According to r²SCAN+U and HSE06, Ca2VO4 [I-42d] has an elastic constant C11 of 111 GPa, an elastic constant C12 of 63.7 GPa, an elastic constant C13 of 57.9 GPa, an elastic constant C33 of 137 GPa, an elastic constant C44 of 39.5 GPa and an elastic constant C66 of 25.6 GPa.
At the r²SCAN+U level, trigonal Mn4B2S6O25 [P-3, no. 147] shows an elastic constant C11 of 99.6 GPa, an elastic constant C12 of 20.1 GPa, an elastic constant C13 of 41.8 GPa, an elastic constant C33 of 96.9 GPa, an elastic constant C44 of 31.6 GPa and an elastic constant C14 of 0.8 GPa.
At the r²SCAN level, monoclinic Ti5ZrN4 [C2/m, no. 12] shows an elastic constant C11 of 416 GPa, an elastic constant C12 of 104 GPa, an elastic constant C13 of 136 GPa, an elastic constant C22 of 416 GPa, an elastic constant C23 of 122 GPa and an elastic constant C33 of 357 GPa.
At the r²SCAN+U level, MnFe2(PO4)3 [C2/c] shows an elastic constant C46 of 9.6 GPa.
According to r²SCAN, orthorhombic Ga2Ag2Mg3 [Immm, no. 71] has an elastic constant C11 of 86.5 GPa, an elastic constant C12 of 35.9 GPa, an elastic constant C13 of 35.6 GPa, an elastic constant C22 of 133 GPa, an elastic constant C23 of 59.1 GPa and an elastic constant C33 of 130 GPa.
At the r²SCAN+rVV10 level, K3CuP2S7 [P21/c] shows an elastic constant C11 of 43.7 GPa, an elastic constant C12 of 13.7 GPa, an elastic constant C13 of 11.4 GPa, an elastic constant C22 of 57.0 GPa, an elastic constant C23 of 10.5 GPa and an elastic constant C33 of 33.6 GPa.
According to r²SCAN+rVV10, tetragonal Bi4GaLa2 [P-4m2, no. 115] has an elastic constant C11 of 80.9 GPa, an elastic constant C12 of 62.1 GPa, an elastic constant C13 of 39.5 GPa, an elastic constant C33 of 60.5 GPa, an elastic constant C44 of 33.2 GPa and an elastic constant C66 of 41.9 GPa.
According to r²SCAN, tetragonal Ga2ZnBa5 [I4/mcm, no. 140] has an elastic constant C11 of 27.1 GPa, an elastic constant C12 of 16.5 GPa, an elastic constant C13 of 11.4 GPa, an elastic constant C33 of 29.4 GPa, an elastic constant C44 of 8.2 GPa and an elastic constant C66 of 12.8 GPa.